Simulation summary

Formula	Symmetry	Case	Functional	Remark	Result
CuBiCsBr₅	C2/c, No. 15	-	r2SCAN+rVV10	-	calculated direct band gap 1.35 eV; calculated band gap with SOC 0.74 eV
LaCuO3	R-3c	-	r2SCAN shifted to the HSE06 gap	-	long-wavelength index of refraction 3.23; electronic dielectric constant 10.4; refractive index at 589 nm 4.51; double refraction at long wavelengths 0.053; Δn at 589 nm 0.118; energy at which direct absorption first reaches 1 per micrometre 2.35 eV
Tc₂MoHf	Fm3̄m, No. 225	-	r2SCAN	-	modulus of rigidity 116 GPa; elastic modulus (E) 300 GPa
Cr₂AgYO₈	I4̄, No. 82	-	r2SCAN	signs depend on the cell's orientation	electro-optic tensor element r51 3.08 pm/V; electro-optic tensor element r13 1.54 pm/V; electro-optic tensor element r63 0.75 pm/V; electro-optic tensor element r41 0.04 pm/V
Sc₃SbSe₂Te₄	R3m, No. 160	-	rVV10	-	volume 29.6 Å³/atom
γ-trigermanium tetranitride	-	-	HSE06	-	calculated direct band gap 3.47 eV; calculated band gap with SOC 3.39 eV
Mo₃S₃Se₂Te	Cm, No. 8	-0.75% biaxial strain in the (001) plane	GFN1-xTB (tight binding)	doubtful: it relaxed to a cell whose proportions differ from the given one's by over 8%	calculated band gap 1.10 eV
Tb₅TlTe₄	I4/m, No. 87	interstitial cobalt atom (Coᵢ)	r2SCAN+rVV10	4f moments left out	Co binding energy (one added atom) -1.06 eV; ΔV on adding one Co atom 6.5 Å^3; M_tot(host cell + one Co atom) − M_tot(host cell) 0.00 Bohr magnetons
CuCsSe	Cmcm, No. 63	+1.2% uniaxial strain along [100]	MACE-MPA-0+D3(BJ) (machine-learned potential)	-	wavenumber of the lowest-lying optical phonon at the Brillouin zone centre (negative if imaginary) 20.37 cm⁻¹
Ni₃Ta(201) surface	Pmmn, No. 59	no spin	r2SCAN	-	vacuum work function 4.75 eV
Ru₄VSc₃	P4/mmm, No. 123	-	r2SCAN	-	magnetization M 0.00 μB per atom
film of crystalline W on a-Al₂O₃, interfacial oxygen 7 nm⁻²	-	-	r2SCAN	a learned potential made the glass	vacuum work function of the electrode cleaved from the insulator 5.324 eV; unrelaxed W_sep 1.674 J m-2
TlYSSe	P6̄m2, No. 187	-	MS-PBEl	-	calculated band gap 1.55 eV
stannite-type GaZn₂CuSe₄	-	temperature: 300	r2SCAN+rVV10	-	κL along c at 300 K (r2SCAN-BTE) 10.41 W/m·K
In2HfBr6	R-3	-	r2SCAN+rVV10	-	5s orbital population per In atom (occupied states) 2.0; In 5s-band center vs. VBM (occupied states) -2.10 eV; 5p orbital population per In atom (occupied states) 0.8; 5d orbital population per Hf atom (occupied states) 2.5; 4p orbital population per Br atom (occupied states) 5.3; Br 4p-band center vs. VBM (occupied states) -2.22 eV
Nb₂BaCs₂O₇	C2/m, No. 12	-	r2SCAN	-	modulus of rigidity 29 GPa; elastic modulus (E) 74 GPa
Ge3O4	P42/mbc	F on O's site, site 8g at 0.33 0.83 0.25, in the growth that favours it most	r2SCAN with HSE06 band edges	-	formation energy with the Fermi level at midgap 0.96 eV
Au₃AgSr₂	Cm, No. 8	-	r2SCAN	-	real part of the dielectric constant at a wavelength of 633 nm 1.8; dielectric loss factor ε″ at 633 nm wavelength 15
RbBe2F5	C2	-	r2SCAN	-	distance to the convex hull 0.0 meV per atom; crystal binding energy relative to isolated atoms 5.03 eV per atom; ρ_calc 2.93 g cm⁻³
Ag₃AsS₃(112̄0) on PbS(100)	-	-	r2SCAN+rVV10 with HSE06 band edges	-	valence band discontinuity ΔEv (positive if higher in Ag₃AsS₃) -0.45 eV
ZnAu₄Ba₂Si₃	P4̄m2, No. 115	-	r2SCAN	-	volume 21.5 Å³/atom
La₂ErO₄Cl	P4/mmm, No. 123	-	SOGGA	not the ground state	volume 17.4 Å³/atom
In0.1875Al0.125Ga0.6875As/In0.125Al0.125Ga0.75As0.9375Sb0.0625 on GaAs(001)	-	-	HSE06+SOC	-	conduction band discontinuity ΔEc (positive if higher in In₀.₁₂₅Al₀.₁₂₅Ga₀.₇₅As₀.₉₃₇₅Sb₀.₀₆₂₅) 0.0312 eV; valence band discontinuity ΔEv (positive if higher in In₀.₁₈₇₅Al₀.₁₂₅Ga₀.₆₈₇₅As) -0.102 eV; calculated bandgap of In₀.₁₈₇₅Al₀.₁₂₅Ga₀.₆₈₇₅As 1.23 eV; calculated bandgap of In₀.₁₂₅Al₀.₁₂₅Ga₀.₇₅As₀.₉₃₇₅Sb₀.₀₆₂₅ 1.16 eV
WOF4	I4	F on O's site	r2SCAN+rVV10 with HSE06 band edges	further charges may be stable; Its formation energy is below zero at every Fermi level, so either the crystal takes up this defect in bulk, or a competing phase that would limit it isn't listed	charge-state transition level (+1/0) referenced to the VBM 3.46 eV; donor ionization energy (+1/0) 2.82 eV